r²SCAN gives TaNbIr [Fmmm] a cell volume V of 417.6 Å³ and a number of atoms in the cell of 24. vdW-DF2 gives orthorhombic GaAlSe₃ [Cmc2₁] a unit cell volume (20 atoms) of 515.6 Å³. PBEsol gives hexagonal MgZn₂O₃ [P6₃mc] a volume of the conventional unit cell (Z = 2) of 142.3 Å³. r²SCAN predicts that rhombohedral Bi₂Fe₄O₉ [R-3c] has a unit cell volume (hexagonal axes, Z = 6) of 1098 Å³ and a volume per atom of 12.20 Å³. r²SCAN gives tetragonal YCu₅Te [P4/mmm] (remark: doubtful: two programs disagree under PBEsol) a unit cell volume of 122.3 Å³, a number of atoms in the cell of 7 and a volume per atom of 17.47 Å³. r2SCAN+rVV10 predicts that B2S3 [P-6c2] has a volume of the conventional unit cell (20 atoms) of 433.2 Å³. HSEsol predicts that infinite-layer SrCuO₂ [P4/mmm] has a cell volume V (4 atoms) of 51.00 Å³. PBEsol gives tetragonal Sc₂FeIr₂CoAl₂ [P-4m2] a unit cell volume of 111.5 Å³, a number of atoms in the cell of 8 and a volume per atom of 13.94 Å³. PBE predicts that hexagonal WO3 [P6/mmm] has a unit cell volume (Z = 3) of 183.7 Å³ and a volume per atom of 15.31 Å³. r²SCAN predicts that orthorhombic Mg₄HgS₅ [Cmc2₁] has a volume of the unit cell of 932.0 Å³ and a number of atoms in the cell of 40. MACE-MPA-0 (machine-learned potential) predicts that hexagonal ZrTa₈AlC₆ [P-6m2] has a unit cell volume (Z = 1) of 209.7 Å³. MACE-MPA-0+D3(BJ) (machine-learned potential) predicts that In2SeS [P-3m1] has a unit cell volume of 230.4 Å³, a number of atoms in the cell of 8 and a volume per atom of 28.80 Å³. PET-OMat-S (machine-learned potential) predicts that rhombohedral Zr₃In₂ [R-3m] has a cell volume V (hexagonal axes, 15 atoms) of 341.1 Å³ and a volume per atom of 22.74 Å³. r²SCAN predicts that orthorhombic Sr₂AgBiS₄ [Cmmm] has a unit cell volume (16 atoms) of 403.2 Å³ and a volume per atom of 25.20 Å³. r²SCAN gives GeSiAs2 [Cm] a conventional cell volume of 655.4 Å³ and a number of formula units Z of 6. r2SCAN+rVV10 predicts that NiAs-type cobalt arsenide has a unit cell volume (Z = 2) of 53.56 Å³. r²SCAN gives monoclinic Sn₂GeCSi₈ [Cm] a unit-cell volume of 524.3 Å³, a number of formula units Z of 2 and a volume per atom of 21.84 Å³. PBEsol predicts that tetragonal MgZnO₂ [I4₁/amd] has a conventional cell volume (16 atoms) of 152.8 Å³ and a volume per atom of 9.547 Å³. PBEsol gives HfTiSe2Te2 [P2/m] a cell volume V of 149.2 Å³ and a number of formula units Z of 1. BEEF-vdW predicts that orthorhombic Ca₂Pt₂Ga [Immm] has a conventional cell volume of 220.1 Å³ and a number of formula units Z of 2. PET-OMAD-S (machine-learned potential) gives monoclinic Ga₃AlP₃As [Cm] a unit cell volume (16 atoms) of 332.9 Å³ and a volume per atom of 20.81 Å³. r²SCAN gives D019 Fe₃Sn [P6₃/mmc] a volume of the conventional unit cell (Z = 2) of 113.4 Å³. PBE gives orthorhombic Ho₂AlSi₂ [Immm] a conventional cell volume of 201.0 Å³ and a number of atoms in the cell of 10. PBEsol+D3(BJ) predicts that zinc-blende boron phosphide [F-43m] has a unit cell volume of 90.68 Å³, a number of formula units Z of 4 and a volume per atom of 11.34 Å³.